| crystal | symmetry | theory | remark | result | experiment |
|---|---|---|---|---|---|
| Mn2Si | P-62m | DFT (r2SCAN) | - | E_hull 29 meV atom⁻¹; cohesion energy 4.03 eV/atom; D(E_F) 0.35 per eV per atom; unrenormalised electronic heat capacity coefficient 2.49 mJ/(mol K²); D_calc 5.86 g/cc | Mn2Si (phase not stated): density = 6.2 g/cm³ (288 K) |
| a-Te40As37Se23 | - | r²SCAN+rVV10 | a learned potential made the glass | vibrational entropy at 300 K 5.48 k_B per atom; zero-point energy 22.2 meV atom⁻¹ | - |
| AcRuOsSi2 | I-4m2 | DFT (r2SCAN) | - | E_hull 0.0 meV atom⁻¹; cohesion energy 6.25 eV/atom; D(E_F) 0.32 per eV per atom; unrenormalised electronic heat capacity coefficient 3.80 mJ/(mol K²); D_calc 10.03 g/cc; formation enthalpy with spin-orbit coupling -0.793 eV/atom | - |
| CuGa2AsTe2 | I-4m2 | r²SCAN+rVV10, harmonic, at constant volume | - | lattice specific heat at 298 K in the harmonic approximation (r2SCAN) 142.2 J/(mol K) | - |